DFT results

CuAu-ordered In0.5Ga0.5P (P-4m2) / DFT (r2SCAN) / volume of the conventional unit cell 91.52 Å³ / number of atoms in the cell 4
tetragonal MgScY (I4mm) / DFT-PBEsol / volume of the conventional unit cell (Z = 2) 153.5 Å³ / volume per atom 25.58 Å³
orthorhombic Al2SiCN2 (Cmc21) / DFT (r2SCAN) / volume of the conventional unit cell 249.6 Å³ / number of formula units Z 4 / volume per atom 10.40 Å³
trigonal CaCdZnO3 (P3m1) / DFT-PBEsol / volume of the conventional unit cell 181.2 Å³ / number of atoms in the cell 12 / volume per atom 15.10 Å³
orthorhombic ScTiN2 (Pmmn) / DFT-PBE / volume of the conventional unit cell (8 atoms) 83.65 Å³
trigonal GaAl3P2As2 (P3m1) / PET-OMAD-S (machine-learned potential) / volume of the conventional unit cell (8 atoms) 172.7 Å³ / volume per atom 21.58 Å³
cubic Ta3Te (Pm-3n) / HSEsol / volume of the conventional unit cell 142.4 Å³ / number of formula units Z 2
cubic Ti6IrGa (Pm-3) / DFT-PBEsol / volume of the conventional unit cell 123.4 Å³ / number of formula units Z 1 / volume per atom 15.42 Å³
ω-Nb (P6/mmm) / r²SCAN+SOC / volume of the conventional unit cell (3 atoms) 55.09 Å³
hexagonal LuOs3B2 (P6/mmm) / DFT (r2SCAN) / volume of the conventional unit cell (6 atoms) 78.60 Å³
tetragonal K4NaMn6Sb6 (I4/mmm) / DFT-PBE / volume of the conventional unit cell (Z = 2) 942.1 Å³ / volume per atom 27.71 Å³
Ru2CoCu (P-6m2) / DFT (r2SCAN) / volume of the conventional unit cell 50.24 Å³ / number of formula units Z 1
orthorhombic Mg4La2Zn3Hg (Amm2) / DFT (r2SCAN) / volume of the conventional unit cell 471.2 Å³ / number of atoms in the cell 20
rhombohedral Al3MoC4 (R-3m) / BEEF-vdW / volume of the conventional unit cell (hexagonal axes) 236.5 Å³ / number of atoms in the cell 24
hexagonal V2MoS6 (P-6m2) / rev-vdW-DF2 / volume of the conventional unit cell 159.8 Å³ / number of atoms in the cell 9
AlB2-type zirconium diboride / DFT-PBEsol / volume of the conventional unit cell (Z = 1) 30.27 Å³ / volume per atom 10.09 Å³
monoclinic Ca3YZr2N6 (C2/m) / r²SCAN+D3(BJ) / volume of the conventional unit cell 327.9 Å³ / number of atoms in the cell 24
trigonal chromium antimony trisulfide (P3m1) / rev-vdW-DF2 / volume of the conventional unit cell (5 atoms) 112.6 Å³
monoclinic LuAg5 (C2/m) / DFT-PBEsol / volume of the conventional unit cell 215.8 Å³ / number of atoms in the cell 12
orthorhombic Cd6SSe5 (Cmmm) / DFT-PBEsol / volume of the conventional unit cell (Z = 2) 524.4 Å³ / volume per atom 21.85 Å³
monoclinic Lu2NiO5 (P21/c) / r²SCAN+U / volume of the conventional unit cell (Z = 4) 344.6 Å³ / volume per atom 10.77 Å³
orthorhombic Hg2ZnCl4 (Pnma) / r²SCAN+rVV10 / volume of the conventional unit cell (28 atoms) 826.0 Å³
Cd2HgZnS3Se (Pm) / DFT (r2SCAN) / volume of the conventional unit cell 198.1 Å³ / number of atoms in the cell 8
orthorhombic RbCeHgSe3 (Cmcm) / r²SCAN+rVV10 / volume of the conventional unit cell 739.7 Å³ / number of atoms in the cell 24
Ta2Nb3WC6 (C2/m) / PET-OMAD-S (machine-learned potential) / volume of the conventional unit cell 261.0 Å³ / number of atoms in the cell 24
magnesite (magnesium carbonate) / vdW-DF-cx / volume of the conventional unit cell (hexagonal axes) 282.0 Å³ / number of formula units Z 6
rocksalt lithium chloride (Fm-3m) / DFT (LDA) / volume of the conventional unit cell (8 atoms) 124.2 Å³
AgZnVO4 (I-4) / PET-OMAD-S (machine-learned potential) / volume of the conventional unit cell (Z = 2) 208.9 Å³
tetragonal ThUB24 (P4/mmm) / DFT (r2SCAN) / volume of the conventional unit cell (Z = 1) 213.5 Å³ / volume per atom 8.210 Å³
rhombohedral BaRu(BO3)2 (R-3) / DFT (r2SCAN) / volume of the conventional unit cell (hexagonal axes, Z = 3) 371.7 Å³
trigonal NbMo2N3 (P-3m1) / DFT (r2SCAN) / volume of the conventional unit cell 123.2 Å³ / number of atoms in the cell 12 / volume per atom 10.27 Å³
ZrO2 (P42/nmc) / CHGNet 0.3.0 (machine-learned potential) / volume of the conventional unit cell 70.36 Å³ / number of formula units Z 2